LiScRh4Ga2(10-10) in R-3m, no. 166 / r2SCAN meta-GGA / workfunction 3.99 eV